Compound  Symmetry  System  Method  Remark  Result  observed
orthorhombic BaTiO3  -  Ti vacancy defect (Vac_Ti), in the growth that favours it most  r2SCAN with HSE06 band edges  By its imaginary polar vibration the perfect crystal would distort at 0 K, and these numbers are for the undistorted form  defect formation energy E^f for a mid-gap Fermi level 1.56 eV  -
K3Na2SnP3  Cmce  C on P's site, site 8f at 0 0.2 0.41, in the growth that favours it most  r2SCAN+rVV10 with HSE06 band edges  -  defect formation energy E^f for a mid-gap Fermi level 3.03 eV  -
trigonal BS  P-3m1, trigonal  -  HSE06+D3  -  mass density 2.551 g/cc; mean NN distance 1.817 Å; a-axis lattice constant 3.027 Å; unit cell dimension c 7.033 Å; mean distance d_avg of the 3 nearest atoms from the S site 1.933 Å  -
tetragonal Nd2Be2SiO7  P-421m, tetragonal  -  r²SCAN  -  Frohlich constant for electrons 2.37; binding energy of the electron polaron 179 meV; electron effective mass including polaronic renormalisation 1.3 m₀; effective LO phonon energy ħω_LO 73 meV  -
CsCu3O2  P-3m1  -  HSE06  -  theoretical Eg^dir 2.97 eV; mass density 4.36 g/cc; energy relative to competing phases -27 meV atom⁻¹  -
triclinic ZnInAlTe3Se  P1, triclinic  -  HSE06+SOC  -  intrinsic σ/τ at 900 K 6.4e-05 ×10¹⁸ per Ω m s  -
Sr2Pt2Zn15  R-3m  -  r²SCAN  -  Re εr at 633 nm wavelength -13; imaginary part of the dielectric function at 633 nm 17  -
monoclinic WO3  P21/c, monoclinic  -  GW (G₀W₀@r2SCAN)  -  theoretical band gap 3.29 eV  WO3 (phase not stated): band gap 2.7 eV (indirect, approximate)
tetragonal TiPS  P4/nmm, tetragonal  -  PBEsol  -  density of states within about 0.2 eV of the Fermi energy 0.492 states/eV per atom; ħω_p (directional average) 4.287 eV; ab-plane unscreened plasma frequency 4.995 eV; ħω_p,c 2.287 eV; orientation-averaged ρλ product 12.94 10⁻¹⁶ Ω m²; (ρλ)_ab 9.939 10⁻¹⁶ Ω m²  -
orthorhombic Rb2MgIBr3  Immm, orthorhombic  -  r2SCAN+rVV10  -  EFG tensor eigenvalue Vzz for Rb -1.81 ×10²¹ V/m²; asymmetry parameter η of the Rb EFG tensor 0.33; Rb quadrupolar coupling magnitude 5.85 MHz; frequency of the uppermost Rb NQR line 2.98 MHz; EFG tensor eigenvalue Vzz for Mg -0.59 ×10²¹ V/m²; asymmetry parameter η of the Mg EFG tensor 0.58  -
rhombohedral CeCr4S8  R-3m, rhombohedral  -  HSE06  HSE06 closes the semilocal gap, though in our runs on magnetic salts it nearly always widened so narrow a gap, so its electrons may have settled in another state  theoretical band gap 0.00 eV  -
tetragonal VNi5Zn4  P4/mmm, tetragonal  -  r²SCAN  -  formation energy per atom -0.23 eV per atom  -
orthorhombic Ca12Si3O16(OH)4  P21212, orthorhombic  -  r²SCAN  -  magnetic moment per atom 0.00 μB/atom  -
tetragonal La3Se2S  I4/mmm, tetragonal  -  r2SCAN+rVV10  metallic, and in good metals electrons carry most of the heat  B/G ratio 2.17; P-wave velocity VP 4.54 km s⁻¹; speed of sound (transverse waves) 2.43 km s⁻¹; average sound velocity 2.71 km s⁻¹; Debye temperature θD 269 K; κph,min 0.58 W m⁻¹ K⁻¹  -
monoclinic Ba4Ga2O7  P21/c, monoclinic  -  r²SCAN  -  RMS atomic displacement (O, a axis, 298 K) 0.130 Å; root-mean-square displacement of oxygen atoms along b at 298 K 0.119 Å; rms vibrational amplitude of oxygen in the c direction at 298 K 0.130 Å  -
tetragonal SrLaMgNbO6  I-4, tetragonal  -  r2SCAN shifted to the HSE06 gap  -  long-wavelength refractive index 2.06; ion-clamped dielectric constant 4.25; refractive index at 589 nm 2.11; long-wavelength birefringence 0.042; birefringence Δn at 589 nm 0.045; Abbe no. 33  -
rhombohedral CaLaAsS  R3m, rhombohedral  -  r2SCAN+rVV10  -  me* 0.36 m₀  -
monoclinic Rb3Ca2PaSe6  C2/m, monoclinic  -  r2SCAN+rVV10  -  energy above the convex hull 0.0 meV atom⁻¹; cohesive energy of the solid 4.36 eV per atom; mass density 4.66 g/cc; spin-orbit-corrected formation energy per atom -1.870 eV per atom  -
ZrTaSe2Te2  P-3m1  at 1 GPa  r2SCAN+D3(BJ)  -  relative volume change -2.793 %  -
orthorhombic CaIrSn2  Cmcm, orthorhombic  Ca–Sn antisite pair, charge: 0  r²SCAN  -  ΔE for site exchange of a nearby atom pair 2.18 eV  -
monoclinic Sr2Pd3In2  C2/m, monoclinic  -  r²SCAN  -  C44 14.7 GPa; C55 18.5 GPa; C66 28.1 GPa; C15 -2.9 GPa; C25 -1.3 GPa; C35 -2.8 GPa  -
triclinic MnCrWO6  P-1, triclinic  -  r2SCAN+U  -  EFG tensor eigenvalue Vzz for Cr -1.29 ×10²¹ V/m²; asymmetry parameter η of the Cr EFG tensor 0.47; Cr quadrupolar coupling magnitude 4.68 MHz; frequency of the uppermost Cr NQR line 2.42 MHz; EFG tensor eigenvalue Vzz for W 11.0 ×10²¹ V/m²; asymmetry parameter η of the W EFG tensor 0.50  -
beta-BaB4O7  -  positive charge carriers (holes)  r2SCAN+SOC  -  maximum PF/τ at 300 K 13 ×10¹⁰ W/(m K² s); maximum PF/τ at 900 K 18 ×10¹⁰ W/(m K² s)  -
Tl3Mg2Cl7  Cmmm  -  r2SCAN+rVV10  -  mean Bader atomic volume of thallium 30.2 Å3; mean Bader atomic volume of magnesium 5.3 Å3; mean Bader atomic volume of chlorine 28.3 Å3  -
monoclinic Ag3In2Ga2  C2/m, monoclinic  -  r²SCAN  -  Ag 4d partial density of states at the Fermi level per eV per Ag atom 0.053; In 5s partial density of states at the Fermi level per eV per In atom 0.12; In 5p partial density of states at the Fermi level per eV per In atom 0.33; Ga 4s partial density of states at the Fermi level per eV per Ga atom 0.11; Ga 4p partial density of states at the Fermi level per eV per Ga atom 0.30  -
triclinic C14H32CaN10O16  P-1, triclinic  -  r2SCAN+rVV10  -  number of electrons in occupied 1s states per H atom 0.5; band center ε_1s − E_VBM of occupied H states -6.89 eV  -
cubic Ga7AlAs8  F-43m, cubic  -  r²SCAN  -  C11 117 GPa; C12 50.9 GPa; C44 60.0 GPa  -
trigonal AcCoOsO6  P312, trigonal  -  r²SCAN  -  Weiss constant θ 18 K  -
rhombohedral RbEuS2  R-3m, rhombohedral  -  HSE06  -  theoretical Eg^dir 1.50 eV  -
Fm-3m La(100) on Pbam Bi2Al4O9(010)  -  -  r2SCAN+rVV10  -  minimum interfacial distance 2.21 Å; interface dipole Δ 0.26 eV  -
orthorhombic Ho2Ni2In (110) surface  Cmmm, orthorhombic  terminated by Ho over Ni  r²SCAN  -  work function 3.14 eV  -
F-43m AlP(110) on F-43m CdTe(110)  -  -  r2SCAN+rVV10  -  work of separation per unit area 0.56 J m⁻²; minimum interfacial distance 2.48 Å; interface dipole Δ 0.58 eV  -